Simulation summary

tetragonal Ca3LaIr intermetallic (P4/mmm, no. 123)
functional: PBEsol
unit cell volume: 176.6 Å³
number of formula units Z: 1
volume per atom: 35.31 Å³